{"compound": "AgCo2Ni", "space_group": "P4mm", "method": "DFT (LDA)", "remark": "another spin order may be lower", "magnetic moment [μB/formula unit]": 3.71}
{"compound": "ZrCoRh2", "space_group": "Cmcm", "method": "DFT-r2SCAN", "magnetic moment per formula unit [μB]": 0.00}
{"compound": "Fe4Ni5Zn", "space_group": "P4/mmm", "method": "DFT-r2SCAN", "remark": "the magnetic order is undecided", "magnetic moment per formula unit [μB]": 14.37}
{"compound": "Ni3In", "space_group": "P63/mmc", "method": "vdW-DF", "total magnetic moment per formula unit [μB]": 0.00}
{"compound": "FeCo3Al4", "space_group": "P4/mmm", "method": "PBEsol+SOC", "net magnetic moment [μB per formula unit]": 0.26}
{"compound": "MnCrHfO7", "space_group": "R-3", "method": "r²SCAN+U+rVV10", "remark": "the magnetic order is undecided", "magnetic moment per formula unit [μB]": 3.0}
{"compound": "BaAg2F4", "space_group": "I41/a", "method": "DFT-r2SCAN", "magnetic moment [μB per formula unit]": 0.00}
{"compound": "Fe3Al4Si", "space_group": "C2/c", "method": "DFT-r2SCAN", "remark": "the magnetic order is undecided", "net moment per formula unit [μB]": 4.97}